Simulation summary

We ran r2SCAN on orthorhombic Zr2Au4Al3 (No. 64) and found that its sizes of spin moments (with spin-orbit coupling, Zr) is 0.18 μB and its net spin moment (with spin-orbit coupling) is 0.60 μB per formula unit.

When cubic AgInVF6 (No. 216) is calculated with r2SCAN, the density of states within about 0.2 eV of the Fermi level is 0.905 states/eV per atom, the spin polarisation near the Fermi level is 100 % and the largest spin moment on one atom is 1.038 μB.